First-principles data

Crystal	Space group	Functional	Volume per atom [Å3/atom]
trigonal MgCd2Te3	#164	WC	27